Compound & Symmetry & System & Method & Result \\
\hline
BaAu$_{2}$SbAs & P2$_{1}$/m, No. 11 & - & r2SCAN+rVV10 & mean interband ε2 from 800 to 2500 nm 28 \\
Na$_{3}$Se$_{4}$ & P1, No. 1 & gap: HSE06, wavelength: 193, period: 100, width: 30, height: 200 & Meep, on r2SCAN+rVV10 with the gap of HSE06 & wire-grid extinction ratio at 193 nm 51.9 dB; wire-grid transmittance at 193 nm 19 % \\